compound & symmetry & case & method & result \\
\hline
AgSbSr & P63/mmc & - & r²SCAN+rVV10 & V_zz(Sr) 0.21 ×10²¹ V/m²; η of the EFG at Sr 0.00; Sr quadrupolar coupling constant C_Q (absolute value) 1.54 MHz; maximum strontium nuclear quadrupole resonance (NQR) frequency 0.257 MHz; V_zz(Ag) 16.1 ×10²¹ V/m²; η of the EFG at Ag 0.00 \\
BiCmRu2O7 & Imma & - & DFT-HSE06 & calculated minimum direct energy gap 1.16 eV \\
Ir2RuTi & P4/mmm & - & DFT-r2SCAN & density of electronic states at ε_F 1.01 per eV per atom \\
BaCaInZn & F-43m & - & DFT-PBEsol & cell volume per atom 30 Å³/atom \\
La2NiAg & P4/mmm & - & DFT-r2SCAN & density of electronic states at ε_F 1.11 per eV per atom \\
Ce7Ni3 & P63mc & - & revPBE & net magnetic moment μ 0.2 μ_B/atom \\
CuPZr & P-6m2 & - & DFT-r2SCAN & CIELAB lightness L* 76; CIE a* 1; b* value 0.00; colour coordinate C* (CIELAB) 1 \\
Ag2FeSnS4 & I-42m & (001) surface, ending in half a plane of Ag over 2 S, pattern: 1 of 2 that end so, from the bulk band edges & DFT-HSE06 & surface EA 4.0 eV \\